DFT results

r²SCAN+rVV10 with HSE06 band edges gives Cl replacing S in 1T-platinum(IV) sulfide a 300 K emission peak width (FWHM) for capture of a VBM hole by the 0 charge state of 0.28 eV.

r²SCAN with HSE06 band edges gives a Se vacancy defect in Cu₂MgSSe₃Si (No. 8) (Wyckoff position 2a (0.64, 0, 0.23)) a free-to-bound emission linewidth at 300 K (electron capture in charge state +2) of 0.41 eV.

r²SCAN with HSE06 band edges predicts that Te on the Zn site in zincospiroffite (O₈Te₃Zn₂) (remark: further charges may be stable) has a 300 K emission peak width (FWHM) for capture of a VBM hole by the -2 charge state of 0.52 eV.

r²SCAN with HSE06 band edges predicts that Ir replacing Zn in wurtzite zinc(II) oxide (No. 186) (remark: further charges may be stable) has a free-to-bound emission linewidth at 300 K (electron capture in charge state +3) of 0.62 eV.

r²SCAN+rVV10 with HSE06 band edges predicts that Ba on Rb's site in Rb3Ac2BiS6 (C2/m) (site 4g at 0 0.33 0) (remark: further charges may be stable) has a 300 K emission peak width (FWHM) for capture of a VBM hole by the -1 charge state of 0.46 eV.

r²SCAN with HSE06 band edges predicts that a B vacancy defect in BBaF₂GaO₃ (No. 176) (remark: further charges may be stable) has a 300 K emission peak width (FWHM) for capture of a VBM hole by the -3 charge state of 0.61 eV.

r²SCAN with HSE06 band edges predicts that P vacancy in ZnInPS (R3m) (remark: further charges may be stable) has a 300 K emission peak width (FWHM) for capture of a VBM hole by the 0 charge state of 0.29 eV.

r²SCAN with HSE06 band edges gives Sn on C's site in 4H-SiC (P63mc) (site 2b at 1/3 2/3 0.44) a free-to-bound emission linewidth at 300 K (electron capture in charge state +1) of 0.40 eV.

r²SCAN with HSE06 band edges gives an O vacancy defect in lithium scandate (No. 141) (remark: further charges may be stable) a 300 K emission peak width (FWHM) for capture of a VBM hole by the +1 charge state of 0.70 eV.

r²SCAN+rVV10 with HSE06 band edges gives Al replacing Ti in Li₃S₄TiTl (No. 215) (remark: further charges may be stable) a free-to-bound emission linewidth at 300 K (electron capture in charge state 0) of 0.51 eV.

r²SCAN with HSE06 band edges gives a Sr vacancy defect in Ruddlesden-Popper Al₂La₂O₇Sr a free-to-bound emission linewidth at 300 K (electron capture in charge state -1) of 0.73 eV.

r²SCAN+rVV10 with HSE06 band edges predicts that Mg on the K site in AsK₂Mg₂P (No. 99) (Wyckoff 1b, (x, y, z) = (0.5, 0.5, 0.28)) has a 300 K emission peak width (FWHM) for capture of a VBM hole by the 0 charge state of 0.38 eV.

HSE06 gives a Ga vacancy defect in alpha-gallium(III) oxide a free-to-bound emission linewidth at 300 K (electron capture in charge state -2) of 0.73 eV.

r²SCAN with HSE06 band edges predicts that a N vacancy defect in c-hafnium(IV) nitride (remark: further charges may be stable) has a free-to-bound emission linewidth at 300 K (electron capture in charge state +2) of 0.37 eV.

r²SCAN with HSE06 band edges predicts that Li replacing Mg in ilmenite-type magnesium metagermanate (remark: further charges may be stable) has a free-to-bound emission linewidth at 300 K (electron capture in charge state 0) of 0.73 eV.

r²SCAN with HSE06 band edges predicts that a Sn vacancy defect in AsBePSn (No. 24) has a free-to-bound emission linewidth at 300 K (electron capture in charge state +1) of 0.29 eV.

r²SCAN with HSE06 band edges predicts that Sr on the Bi site in Bi₂O₅Sr₂ (No. 11) (on the 2e position, fractional coordinates 0.62, 0.25, 0.04) (remark: further charges may be stable) has a free-to-bound emission linewidth at 300 K (electron capture in charge state 0) of 0.52 eV.

r²SCAN+rVV10 with HSE06 band edges gives a F vacancy defect in CaF₆Sn₂ (No. 2) (site multiplicity 2, Wyckoff letter i, coordinates 0.14, 0.92, 0.4) a 300 K emission peak width (FWHM) for capture of a VBM hole by the 0 charge state of 0.64 eV.

r²SCAN with HSE06 band edges predicts that Zn on the Ca site in As₂CaZn₂ (No. 164) has a 300 K emission peak width (FWHM) for capture of a VBM hole by the -1 charge state of 0.31 eV.

r²SCAN with HSE06 band edges gives La on Ca's site in CaY2ZrO6 (R3) a 300 K emission peak width (FWHM) for capture of a VBM hole by the 0 charge state of 0.64 eV.

r²SCAN+rVV10 with HSE06 band edges gives an O vacancy defect in o'-diphosphorus pentoxide (No. 62) (8d site (0.13, 0.0, 0.29)) a 300 K emission peak width (FWHM) for capture of a VBM hole by the -1 charge state of 0.91 eV.

r²SCAN with HSE06 band edges predicts that a H interstitial in Au₂O₄Sr (No. 88) has a 300 K emission peak width (FWHM) for capture of a VBM hole by the 0 charge state of 0.35 eV.

r²SCAN with HSE06 band edges gives N vacancy in La2GaN3 (C2/c) (site 4e at 0 0.6 0.25) (remark: further charges may be stable) a free-to-bound emission linewidth at 300 K (electron capture in charge state +3) of 0.51 eV.

r²SCAN+rVV10 with HSE06 band edges predicts that Cl on O's site in PdSeO3 (P21/m) (site 4f at 0.3 0.54 0.29) (remark: further charges may be stable) has a free-to-bound emission linewidth at 300 K (electron capture in charge state +1) of 0.44 eV.